Calculated properties

According to PBEsol, at the ground state's structure, monoclinic Sc2GdK3O6 (space group C2/m, monoclinic) has an estimated depth of Ce³⁺'s 5d level below the conduction band of 0.38 eV. According to PBEsol, at the ground state's structure, GdMoO4F (space group P21/c) has an estimated depth of Ce³⁺'s 5d level below the conduction band of 0.11 eV. According to r2SCAN+U, at the ground state's structure, LiBaMgAlGeN4 (space group I-4) (site: Ba1) has an estimated depth of Ce³⁺'s 5d level below the conduction band of 0.82 eV. According to r2SCAN+U, at the ground state's structure, Lu2BeO4 (space group Pnma) has an estimated depth of Ce³⁺'s 5d level below the conduction band of 0.11 eV.